DFT results

Crystal & Space group & Theory & Remark & Total magnetic moment per formula unit [μB] \\
\hline
LaIr$_{2}$Sb$_{2}$ & P4/nmm & DFT (r2SCAN) & - & 0.38 \\
K$_{2}$CdCrF$_{7}$ & Imma & DFT (r2SCAN) & another spin order may be lower & 3.00 \\
FeCoSi & P6$_{3}$/mmc & TPSS & - & 2.38 \\
RbCr3O8 & C2/m & r²SCAN+U & - & 0.00 \\
SrRh$_{2}$As$_{2}$ & I4/mmm & DFT (r2SCAN) & - & 0.00 \\
Cu16Cd7PdO32 & I-4 & r²SCAN+U & - & 2.00 \\
TiVRhGa & F-43m & DFT (r2SCAN) & - & 3.00 \\
CuGaTeS & Cc & r²SCAN+rVV10 & - & 0.00 \\